According to PET-OMat-S (machine-learned potential), AgZnBi (space group C2/m) (remark: without LO-TO splitting) has a highest zone-center phonon of 150 cm-1.